DFT results

## CaLaNiPd (Amm2)
r2SCAN results
formation energy: -0.47 eV/atom